DFT results

We ran DFT-PBEsol on terbium yttrium silicide (TbY2Si6) [R-3m] (remark: not the ground state) and found that its lowest optical phonon at the zone centre (negative if imaginary) is 96.17 cm⁻¹. When ZrNb5 intermetallic [C2/m] is calculated with PET-MAD-S 1.6 (machine-learned potential), the lowest optical phonon at the zone centre (negative if imaginary) is 113.0 cm⁻¹.